First-principles data

Calculations on amorphous Ge<sub>26</sub>Te<sub>74</sub> (at.%) with r2SCAN+rVV10 (remark: a learned potential made the glass) yield a density (d) of 5.412 g/cc, an elastic modulus of 20.0 GPa, a ⟨CN⟩ of 2.61, a mean nearest-neighbour bond distance of 2.701 Å and a formation energy E<sub>f</sub> of 0.0724 eV/atom. Calculations on olivine Co<sub>2</sub>SiO<sub>4</sub> with r²SCAN yield a theoretical density of 4.77 g/cc, an E<sub>hull</sub> (compound itself excluded from the hull) of 55 meV atom⁻¹ and an atomization energy per atom of 5.56 eV/atom. Experiment gives it a density of 4.716 g/cm³ (olivine, X-ray). Calculations on amorphous (SnO<sub>2</sub>)<sub>0.883</sub>(Al<sub>2</sub>O<sub>3</sub>)<sub>0.117</sub> with r2SCAN+rVV10 (remark: a learned potential made the glass) yield a mass per unit volume of 5.97 g/cc. Calculations on Rh2 Sn2 Zn3 (P6<sub>3</sub>/mmc) with r²SCAN yield a theoretical density of 8.71 g/cc, an E<sub>hull</sub> (compound itself excluded from the hull) of 35 meV atom⁻¹, an atomization energy per atom of 3.48 eV/atom and a DOS at E<sub>F</sub> of 0.42 per eV per atom. With r²SCAN, we obtain for Pd2AgSn (Fm-3m) a theoretical density of 10.88 g/cc, an average distance from each atom to its closest neighbor of 2.793 Å, a cell parameter a of 6.450 Å and a mean separation ⟨d⟩ between silver and its 8 closest neighbors of 2.793 Å. Calculations on Na2WF6 (Immm) with GGA-PBEsol yield a theoretical density of 5.258 g/cc, an average distance from each atom to its closest neighbor of 2.121 Å, a cell parameter a of 3.613 Å, a unit cell dimension b of 5.362 Å, a cell length c of 11.21 Å and a W-site bond length averaged over the 8 nearest neighbours of 2.075 Å. Calculations on Sc4Sb3Te (Cmmm) with r²SCAN yield a theoretical density of 5.49 g/cc, an atomization energy per atom of 4.45 eV/atom and a DOS at E<sub>F</sub> of 0.292 per eV per atom. With r2SCAN+rVV10, we obtain for amorphous (Al<sub>2</sub>O<sub>3</sub>)<sub>0.326</sub>(B<sub>2</sub>O<sub>3</sub>)<sub>0.225</sub>(SiO<sub>2</sub>)<sub>0.45</sub> (remark: a learned potential made the glass) a density (d) of 2.439 g/cc, an elastic modulus of 71.178 GPa, a mean coordination of the cations of 3.842, a mean nearest-neighbour bond distance of 1.645 Å and a formation energy E<sub>f</sub> of -2.913 eV/atom. Calculations on Cu1 Mn2 Pd6 (Fmmm) with GGA-PBEsol yield a theoretical density of 10.71 g/cc, an average distance from each atom to its closest neighbor of 2.603 Å, a cell parameter a of 3.909 Å, a unit cell dimension b of 10.98 Å, a cell length c of 11.73 Å and a Cu-site bond length averaged over the 12 nearest neighbours of 2.658 Å. With r2SCAN+rVV10, we obtain for amorphous As39Ge9Se52 (remark: a learned potential made the glass) a mass per unit volume of 4.43 g/cc. With r²SCAN, we obtain for B4 Mn1 Zr1 (P6/mmm) a theoretical density of 5.80 g/cc, an atomization energy per atom of 6.28 eV/atom and a DOS at E<sub>F</sub> of 0.109 per eV per atom. With r²SCAN, we obtain for langasite-type La<sub>3</sub>Ga<sub>5</sub>ZrO<sub>14</sub> a theoretical density of 5.82 g/cc, an E<sub>hull</sub> (compound itself excluded from the hull) of 4 meV atom⁻¹ and an atomization energy per atom of 5.98 eV/atom. Calculations on La1 Si1 Zn1 (P-6m2) with r²SCAN yield a theoretical density of 5.69 g/cc, an E<sub>hull</sub> (compound itself excluded from the hull) of -34 meV atom⁻¹, an atomization energy per atom of 4.08 eV/atom and a DOS at E<sub>F</sub> of 0.61 per eV per atom. Calculations on SrCO (I4mm) with r²SCAN yield a theoretical density of 3.94 g/cc and an atomization energy per atom of 4.95 eV/atom. Calculations on La6P2Se3S (C2/m) with r²SCAN yield a theoretical density of 5.79 g/cc, an E<sub>hull</sub> (compound itself excluded from the hull) of 2 meV atom⁻¹, an atomization energy per atom of 5.61 eV/atom and a DOS at E<sub>F</sub> of 0.41 per eV per atom. With r2SCAN+rVV10, we obtain for amorphous As<sub>5</sub>Te<sub>27</sub>Se<sub>68</sub> (at.%) (remark: a learned potential made the glass) a mass per unit volume of 4.75 g/cc. Calculations on ordered InGaTe<sub>2.5</sub>S<sub>0.5</sub> (Cm) with r2SCAN+D3(BJ) yield a theoretical density of 5.633 g/cc, an average distance from each atom to its closest neighbor of 2.606 Å, a cell parameter a of 21.68 Å, a unit cell dimension b of 4.123 Å, a cell length c of 6.883 Å and a cell angle beta (conventional cell) of 95.28 degrees. Calculations on RhGa8 (C2/m) with r²SCAN yield a theoretical density of 7.11 g/cc, an atomization energy per atom of 3.26 eV/atom and a DOS at E<sub>F</sub> of 0.334 per eV per atom. With r2SCAN+rVV10, we obtain for amorphous Si95Ba5 oxynitride with 19% N (remark: a learned potential made the glass) a mass per unit volume of 2.58 g/cc. Calculations on ordered Hg<sub>0.25</sub>Zn<sub>0.75</sub>S<sub>0.75</sub>Se<sub>0.25</sub> (P3m1) with r²SCAN yield a theoretical density of 5.432 g/cc, an average distance from each atom to its closest neighbor of 2.377 Å, a cell parameter a of 3.937 Å, a cell length c of 13.02 Å and a Hg-site bond length averaged over the 4 nearest neighbours of 2.526 Å. With r2SCAN+rVV10, we obtain for In4 Sb2 Se1 Sn1 (I-42m) a theoretical density of 5.56 g/cc, an E<sub>hull</sub> (compound itself excluded from the hull) of 31 meV atom⁻¹ and an atomization energy per atom of 3.03 eV/atom. With optB86b-vdW, we obtain for IrTe2 (P-3m1) a theoretical density of 10.10 g/cc, an E<sub>hull</sub> (compound itself excluded from the hull) of 25 meV atom⁻¹ and a DOS at E<sub>F</sub> of 0.61 per eV per atom. As measured, it has a density of 10.3 g/cm³ (X-ray density). With r²SCAN, we obtain for Ba2AgTaO5 (Cmmm) a theoretical density of 7.31 g/cc, an E<sub>hull</sub> (compound itself excluded from the hull) of 40 meV atom⁻¹ and an atomization energy per atom of 5.92 eV/atom. Calculations on KMoO3(OH) (P212121) with r²SCAN yield a theoretical density of 3.09 g/cc, an E<sub>hull</sub> (compound itself excluded from the hull) of 46 meV atom⁻¹ and an atomization energy per atom of 4.83 eV/atom. Experiment gives KMoO3(OH) (triclinic, P-1) a density of 3.27 g/cm³ (single crystal, X-ray density, X-ray diffraction).